First-principles data

[DFT-r2SCAN] Ca6GeSi2 [Immm]: number of interstitial electrons per formula unit = 0.77